First-principles data

Q: What does r²SCAN+U give for CoFeSc$_{2}$GaO$_{7}$ in Pmma?
A: The total spin moment per formula unit is 0.00 μB.

Task: estimate the DFT-PBE result for LiLuO$_{2}$ in I4$_{1}$/amd.
Answer: total spin moment per formula unit 0.00 μB

Q: What does r²SCAN+rVV10 give for Ge$_{4}$Se$_{3}$S in Pm?
A: The total spin moment per formula unit is 0.00 μB.

Q: What does DFT-r2SCAN give for Na2PtH2F8 in C2/m?
A: The total spin moment per formula unit is 0.00 μB.

Q: What does DFT-r2SCAN give for Sn$_{3}$V$_{4}$O$_{16}$ in C2/m?
A: The total spin moment per formula unit is 0.00 μB.

Q: What does DFT-PBEsol give for MoPt3Co2 in P-6m2 (remark: another spin order may be lower)?
A: The total spin moment per formula unit is 4.27 μB.

Q: What does DFT-r2SCAN give for NbVTc2 in Fm-3m?
A: The total spin moment per formula unit is 0.00 μB.

Q: What does DFT-r2SCAN give for La$_{4}$V$_{3}$O$_{12}$(PO$_{4}$) in P1?
A: The total spin moment per formula unit is 0.00 μB.

Task: estimate the HISS result for Sc$_{3}$Ag$_{3}$VS$_{8}$ in R-3m (remark: another spin order may be lower).
Answer: total spin moment per formula unit 1.80 μB

Task: estimate the r²SCAN+U result for Fe$_{3}$Pa(BO$_{3}$)$_{4}$ in P1.
Answer: total spin moment per formula unit 3.0 μB

Task: estimate the DFT-PBE result for V$_{7}$Co$_{6}$B$_{2}$C$_{6}$ in P6/m (remark: another spin order may be lower).
Answer: total spin moment per formula unit 4.77 μB

Q: What does DFT-r2SCAN give for Heusler Ni$_{2}$MnSb in Fm-3m?
A: The total spin moment per formula unit is 4.33 μB.